Calculated properties

Within r²SCAN+rVV10, Mo₅Cr₁₁ (Pm) is found to have a G of 117 GPa and a Young's modulus of 281 GPa. Measurements on BaTa2O6 (hexagonal, P6/mmm) find a density of 7.65 g/cm³ (experimental density). BaTa₂O₆ (P4/mmm) was studied in r²SCAN, where its G equals 97.5 GPa, its Young's modulus equals 254 GPa, its Poisson's ratio equals 0.30, its ρ equals 7.77 g/cc, its incompressibility K equals 213 GPa and its A^U equals 1.0. Within r²SCAN, V₆Mo₃C₈ (P6₃/mcm) is found to have a G of 200 GPa and a Young's modulus of 488 GPa. Y2MgAu3 (P-3m1) was studied in r²SCAN, where its G equals 20.0 GPa, its Young's modulus equals 55.9 GPa, its Poisson's ratio equals 0.39, its ρ equals 10.2 g/cc, its incompressibility K equals 88.5 GPa and its A^U equals 0.94. Within r²SCAN+U, RbAgFeF₆ (Imm2) is found to have a G of 28 GPa and a Young's modulus of 74 GPa. CsNbN₂ (Fd3̄m) was studied in r²SCAN, where its G equals 33.7 GPa, its Young's modulus equals 91.2 GPa, its Poisson's ratio equals 0.35, its ρ equals 4.79 g/cc, its incompressibility K equals 104 GPa and its A^U equals 0.73. Within r²SCAN, ZrTi2Mn (Immm) is found to have a G of 63.5 GPa, a Young's modulus of 164 GPa, a Poisson's ratio of 0.29, a ρ of 6.00 g/cc, an incompressibility K of 132 GPa and an A^U of 0.29. YScRuPt (P4mm) was studied in r²SCAN, where its G equals 59.4 GPa, its Young's modulus equals 156 GPa, its Poisson's ratio equals 0.31, its ρ equals 9.62 g/cc, its incompressibility K equals 136 GPa and its A^U equals 0.16.